Calculated properties

Within hybrid DFT (HSE06), a pair made of a Ge atom occupying a Zr lattice site and an interstitial F atom in baddeleyite (zirconium oxide) (remark: Ge_Zr–F_i can rearrange into a lower defect; shallow levels aren't counted) is found to have a lowest stable charge of -3 e.

A pair made of a S atom occupying a P lattice site and a P-site vacancy in zinc-blende gallium monophosphide [No. 216] was studied in hybrid DFT (HSE06) (remark: S_P–v_P(-2) can rearrange into a lower defect; S_P–v_P can rearrange into a lower defect; shallow levels aren't counted), where its lowest stable charge equals -2 e.

A N atom occupying an O lattice site in m-hafnium dioxide was studied in hybrid DFT (HSE06) (remark: shallow levels aren't counted), where its lowest stable charge equals -1 e.